First-principles data

Compound, Space group, System, Functional, Result
Al2SiTe, "I-42d, no. 122", -, "AMSET without the carriers' screening of phonons (r²SCAN's bands fitted to HSE06's, with spin-orbit coupling)", mobility of electrons at 900 K by AMSET 45 cm²/(V s); peak power factor with electrons at 900 K by AMSET 39.3 μW/(cm K²); Seebeck coefficient with 10¹⁹ electrons per cm³ at 900 K by AMSET -436 μV/K; peak figure of merit with electrons at 900 K for an assumed lattice 1.47; mobility of electrons at 900 K by AMSET along the second-best axis 52 cm²/(V s); rate at which polar phonons scatter electrons in the pure crystal at 900 K 73.3 per ps
RbBaYWO6, "F-43m, no. 216", "temperature: 900, bands: hse06, carriers: electrons, doping: 19", "AMSET without the carriers' screening of phonons (r²SCAN's bands fitted to HSE06's, with spin-orbit coupling)", mobility of electrons at 900 K by AMSET 3 cm²/(V s); mobility of electrons at 900 K by AMSET along the second-best axis 3 cm²/(V s); share of polar phonons in the pure crystal's scattering of electrons at 900 K 99 %; rate at which polar phonons scatter electrons in the pure crystal at 900 K 755.3 per ps; mobility with 10¹⁹ electrons per cm³ at 900 K by AMSET 3 cm²/(V s); conductivity with 10¹⁹ electrons per cm³ at 900 K by AMSET 5 S/cm
Zn4SeS3, "I-42m, no. 121", "temperature: 900, bands: hse06, carriers: electrons, doping: 19", "AMSET without the carriers' screening of phonons (r²SCAN's bands fitted to HSE06's, with spin-orbit coupling)", mobility of electrons at 900 K by AMSET 54 cm²/(V s); mobility of electrons at 900 K by AMSET along the second-best axis 52 cm²/(V s); share of polar phonons in the pure crystal's scattering of electrons at 900 K 95 %; rate at which polar phonons scatter electrons in the pure crystal at 900 K 145.7 per ps; mobility with 10¹⁹ electrons per cm³ at 900 K by AMSET 45 cm²/(V s); conductivity with 10¹⁹ electrons per cm³ at 900 K by AMSET 72 S/cm